DFT results

Compound  Space group  Method  Result
TaNb$_4$Se$_2$S$_2$  C2/m  PET-OMat-S (machine-learned potential)  conventional cell volume 328.5 Å³; number of atoms in the cell 18
ferroelectric perovskite cadmium titanate  Pna2$_1$  MACE-MPA-0 (machine-learned potential)  conventional cell volume 229.7 Å³; number of atoms in the cell 20; volume per atom 11.49 Å³
Si$_3$As$_2$S$_3$  P-1  r2SCAN+rVV10  conventional cell volume (Z = 2) 376.5 Å³
Ti$_6$MnFe$_5$  Immm  r²SCAN  conventional cell volume (24 atoms) 305.0 Å³